Calculated properties

r2SCAN meta-GGA predicts that FeV₂Se₄ (iron vanadium selenide) (space group P2/m) has a unit cell volume (Z = 1) of 137.3 Å³.
r²SCAN+U predicts that Bi4CrWO12 (space group C2) has a unit cell volume (Z = 2) of 511.2 Å³.
DFT (PBEsol) gives Cs₂H₂FI₃ (space group Fmm2) a unit cell volume of 1216 Å³ and a number of atoms in the cell of 32.
r2SCAN meta-GGA predicts that Lu₁₇PdAl₆O₃₆ (lutetium palladium aluminum oxide) (space group P1) has a unit cell volume of 738.0 Å³, a number of formula units Z of 1 and a volume per atom of 12.30 Å³.
MS2 predicts that Zr2VC2N (space group P-3m1) has a unit cell volume of 67.50 Å³ and a number of atoms in the cell of 6.
r2SCAN meta-GGA predicts that InSb (indium antimonide) has a unit cell volume (8 atoms) of 282.1 Å³.
r2SCAN meta-GGA gives perovskite CaRhO₃ a unit cell volume (Z = 4) of 225.2 Å³.
B3LYP gives CsCl-type IrAl a unit cell volume of 27.46 Å³ and a number of atoms in the cell of 2.
r²SCAN+rVV10 gives elpasolite Cs2KScCl6 (space group Fm-3m) a unit cell volume (Z = 4) of 1262 Å³ and a volume per atom of 31.54 Å³.
r²SCAN+rVV10 predicts that TiMnSe4 (space group C2/m) has a unit cell volume (12 atoms) of 258.9 Å³.
DFT (PBE) gives Ta4As3P (space group C2) a unit cell volume of 274.5 Å³ and a number of formula units Z of 2.
r2SCAN meta-GGA predicts that MgZrSb (magnesium zirconium antimonide) (space group Pnma) has a unit cell volume (Z = 4) of 284.0 Å³.
r2SCAN meta-GGA predicts that Li2ZnTiO4 (space group I-4) has a unit cell volume of 178.7 Å³ and a number of atoms in the cell of 16.
r²SCAN+rVV10 predicts that Ni₃AgAs₃ (nickel silver arsenide) (space group P2/m) has a unit cell volume of 1030 Å³ and a number of atoms in the cell of 70.
r2SCAN meta-GGA gives Y₃CoIn₃Si₂ (yttrium cobalt indium silicide) (space group P6̄2m) a unit cell volume of 189.9 Å³ and a number of formula units Z of 1.
r2SCAN meta-GGA gives Gd₁₁ScAl₂₀O₄₈ (gadolinium scandium aluminum oxide) (space group F222) a unit cell volume of 3520 Å³, a number of formula units Z of 4 and a volume per atom of 11.00 Å³.
DFT (PBEsol) predicts that Zn2HgTe3 (space group P1) has a unit cell volume (12 atoms) of 321.0 Å³.
r²SCAN+rVV10 predicts that Sr₂MgTeO₆ (space group C2/m) has a unit cell volume (Z = 2) of 246.4 Å³.
HSEsol gives BaIrRhB₂ (barium iridium rhodium boride) (space group F222) a unit cell volume (Z = 4) of 342.0 Å³ and a volume per atom of 17.10 Å³.
DFT (PBEsol) predicts that Au has a unit cell volume (4 atoms) of 69.03 Å³.
PET-OMAD-S (machine-learned potential) predicts that HfTiGe₂ (hafnium titanium germanide) (space group Cmmm) has a unit cell volume of 135.7 Å³ and a number of formula units Z of 2.
r²SCAN+U+rVV10 predicts that CsMnICl₂ (space group R3̄m) has a unit cell volume (hexagonal axes, 45 atoms) of 1503 Å³.
r2SCAN meta-GGA gives NaHf3N4 (space group C2/m) a unit cell volume of 188.2 Å³ and a number of atoms in the cell of 16.
MACE-MPA-0 (machine-learned potential) gives Cd₆S₃Se₂Te (space group P3m1) a unit cell volume of 351.7 Å³ and a number of atoms in the cell of 12.
RPBE predicts that EuIn₂As₂ (europium indium arsenide) (space group P6₃/mmc) has a unit cell volume (10 atoms) of 297.1 Å³.
rSCAN predicts that Cu has a unit cell volume of 45.82 Å³ and a number of atoms in the cell of 4.
PET-OMat-S (machine-learned potential) gives the Sc-Nb-Rh compound ScNbRh₄ (space group F4̄3m) a unit cell volume (24 atoms) of 386.9 Å³.
DFT-LDA gives the Zn-Ga compound ZnGa₃ (space group I4/mmm) a unit cell volume (Z = 2) of 130.5 Å³.
DFT (PBEsol) gives GaScAl₂O₆ (gallium scandium aluminum oxide) (space group R3) a unit cell volume (hexagonal axes, 30 atoms) of 287.5 Å³ and a volume per atom of 9.582 Å³.
MS-B86bl gives MoNi₂Si₃ (molybdenum nickel silicide) (space group R3m) a unit cell volume (hexagonal axes, 18 atoms) of 245.6 Å³.
rMS-RPBEl gives the Ag-Al compound Ag₂Al₃ (space group P3̄m1) a unit cell volume of 89.02 Å³ and a number of formula units Z of 1.
DFT (PBEsol) predicts that Sc₃AlIn₂N₆ (scandium aluminum indium nitride) (space group P31m) has a unit cell volume of 164.9 Å³ and a number of atoms in the cell of 12.